{"formula": "Bi₃RuO₇", "sg": "C222₁", "xc": "DFT-r2SCAN", "largest sphere-integrated spin magnetisation [μ_B]": 1.32, "energy of the lowest competing magnetic order relative to the lowest altermagnetic order [meV per magnetic atom]": -17}
{"formula": "Ga₃IO₈", "sg": "P2", "xc": "optB86b-vdW", "calculated min. direct gap [eV]": 0.66}
{"formula": "KBeP", "sg": "Pnma", "xc": "DFT-HSE06", "calculated band gap [eV]": 2.79}
{"formula": "ScZrV2O6", "sg": "P1", "xc": "r2SCAN+U", "enthalpy of formation [eV per atom]": -3.16}
{"formula": "Ag₂WSe₄", "sg": "I-42m", "xc": "HISS", "calculated Eg (direct) [eV]": 2.213, "hole conductivity effective mass (directional harmonic mean) [m_0]": 0.643}
{"formula": "Ni₂MnRhO₆", "sg": "R3", "xc": "r2SCAN+U", "bulk resistivity times mean free path along the axis where the product is largest [×10⁻¹⁶ Ω m²]": 46.0, "transport spin polarisation [%]": 100}
{"formula": "SrVI₄", "sg": "C2/m", "xc": "r2SCAN+U+rVV10 shifted to the HSE06 gap", "refractive index n at 589 nm for polarisation normal to (100)": 2.02, "refractive index n in the crystallographic c direction at λ = 589 nm": 2.06, "refractive index nb at 589 nm": 2.06}
{"formula": "3C-SiC", "case": "Coᵢ migration, charge state 0, unpaired electrons: 1", "xc": "CCSD(T) embedded in RPA+", "remark": "It changes RPA+ by unusually much, and no larger region or basis confirmed that; The program warned of embedding_open_shell_cut; this method missed its lab check", "migration energy for three-dimensional diffusion [eV]": 2.91}
{"formula": "NaPtO₃", "sg": "R-3", "xc": "DFT-r2SCAN", "absolute local spin moment on Pt including SOC [μ_B]": 0.30, "absolute local spin moment on O including SOC [μ_B]": 0.16, "net spin moment μS from a spin-orbit calculation [μB per formula unit]": 0.92}
{"formula": "SrCaSi", "sg": "P4/nmm", "xc": "DFT-r2SCAN", "stiffness matrix element C11 [GPa]": 69.81, "stiffness matrix element C12 [GPa]": 3.17, "stiffness matrix element C13 [GPa]": 26.37, "stiffness matrix element C33 [GPa]": 63.68, "Hill-averaged Poisson ratio": 0.250, "longitudinal wave speed cL in a polycrystal [km/s]": 4.767}
{"formula": "Y₆PdAg₅", "sg": "Cmmm", "xc": "DFT-r2SCAN", "electric field gradient Vzz at Pd [×10²¹ V/m²]": 0.71, "Pd-site field-gradient asymmetry parameter": 0.01, "modulus of the palladium nuclear quadrupole coupling e²Qq/h [MHz]": 11.3, "highest NQR transition frequency for Pd [MHz]": 3.39}
{"formula": "Ti₆CuZn", "sg": "P4/mmm", "xc": "DFT-r2SCAN", "⟨V_Bader⟩(Ti) [Å³]": 14.0, "⟨V_Bader⟩(Cu) [Å³]": 21.3, "⟨V_Bader⟩(Zn) [Å³]": 21.6}
{"formula": "CsK₂F₃", "sg": "P-3m1", "xc": "DFT-r2SCAN", "E above hull [meV atom⁻¹]": 20, "crystal binding energy relative to isolated atoms [eV per atom]": 3.72, "crystallographic density Dx [g/cm^3]": 3.47}
{"formula": "Ba₂Pt₄CuSn₃", "sg": "P-4m2", "xc": "DFT-r2SCAN", "ħω_p (intraband, unscreened) [eV]": 4.34, "lowest of the three principal unscreened plasma energies [eV]": 3.10, "lowest-energy plasmon [eV]": 11.72, "plasmonic FOM (−Re ε/Im ε) at 633 nm": 0.27, "solar-weighted absorptance of an optically thick sample [%]": 40, "visible light transmittance of a 10 nm film [%]": 37}
{"formula": "KCuZnS2", "sg": "Cmme", "xc": "DFT-r2SCAN", "modulus of the copper nuclear quadrupole coupling e²Qq/h [MHz]": 60.5, "highest NQR transition frequency for Cu [MHz]": 30.8, "electric field gradient Vzz at Zn [×10²¹ V/m²]": 1.81, "Zn-site field-gradient asymmetry parameter": 0.32, "modulus of the zinc nuclear quadrupole coupling e²Qq/h [MHz]": 5.34, "highest NQR transition frequency for Zn [MHz]": 1.57}
{"formula": "VRuRhPt", "sg": "Pmmm", "xc": "DFT-r2SCAN", "real part ε1 of the complex permittivity for 633 nm light": -5.5, "imaginary part of the dielectric constant at a wavelength of 633 nm": 58}
{"formula": "Y3Mg2Pd3", "sg": "Cmcm", "case": "(010) surface", "xc": "DFT-r2SCAN", "γ_surf [J m⁻²]": 0.98}
{"formula": "ScAsO₃", "sg": "R3m", "case": "at 300 K", "xc": "DFT-r2SCAN", "κL,a [W/m-K]": 14, "lattice thermal conductivity κl in the b direction [W/m-K]": 14, "lattice thermal conductivity along the c axis [W/m-K]": 9.7}
{"formula": "V₂Ru₃Zn", "sg": "P4/mmm", "case": "-1.6% uniaxial strain along [001]", "xc": "DFT-r2SCAN", "lowest Γ-point phonon frequency excluding acoustic modes (imaginary reported as negative) [1/cm]": 121.0}
{"formula": "HfTiCN", "sg": "P2/m", "xc": "PET-OMat-S (machine-learned potential)", "lowest Γ-point phonon frequency excluding acoustic modes (imaginary reported as negative) [1/cm]": 113.7}
{"formula": "Sc₁₂Ni₅In", "sg": "Immm", "xc": "DFT-r2SCAN", "crystallographic density Dx [g/cm^3]": 4.44, "decomposition energy (negative if stable) [meV atom⁻¹]": -5, "crystal binding energy relative to isolated atoms [eV per atom]": 4.47, "DOS at EF [per eV per atom]": 0.93}
{"formula": "Bi(0001) (R-3m)/AgGaS₂(110) (I-42d) stack", "xc": "r2SCAN+rVV10 with HSE06 band edges", "remark": "this method failed a lab check: a barrier's change between two metals on one substrate", "n-type barrier height [eV]": 0.87, "p-type barrier height [eV]": 1.40}
{"formula": "Ba₃Sn₂N₂", "sg": "P2₁/m", "xc": "r2SCAN+rVV10", "real part ε1 of the complex permittivity for 633 nm light": 10, "imaginary part of the dielectric constant at a wavelength of 633 nm": 7.7}
{"formula": "Cu₂CdSnTe₂S₂", "sg": "Fmm2", "case": "Al-for-Sn substitution, in the growth that favours it most", "xc": "r2SCAN+rVV10 with HSE06 band edges", "formation energy at the VBM for charge state 0 [eV]": 1.01, "formation energy at the VBM for charge state -1 [eV]": 1.04}